Computed values

Formula & Space group & Method & Remark & Result \\
\hline
Sc3AgGa2 & P4/mmm & optPBE-vdW & - & cell volume 116.6 Å³; number of formula units Z 1 \\
TiHfMoC$_3$ & Imm2 & AM05 & - & cell volume 127.5 Å³; number of formula units Z 2 \\
FeC$_2$N$_2$S$_2$ & C2/m & BEEF-vdW & not the ground state & cell volume 254.0 Å³; number of atoms in the cell 14 \\
antifluorite lithium oxide & - & PBEsol0 & - & cell volume 93.65 Å³; number of formula units Z 4 \\
Al$_2$NP & P3m1 & MACE-MPA-0 (machine-learned potential) & - & cell volume (4 atoms) 60.80 Å³ \\
KB$_2$SbO$_6$ & R$\bar{3}$ & DFT (PBEsol) & - & cell volume (hexagonal axes) 378.7 Å³; number of atoms in the cell 30 \\
potassium plumbite & P$\bar{1}$ & r2SCAN+rVV10 & - & cell volume 436.0 Å³; number of atoms in the cell 20 \\
Na$_2$CO$_2$I$_2$ & C2/m & DFT (PBE) & - & cell volume 497.4 Å³; number of formula units Z 2 \\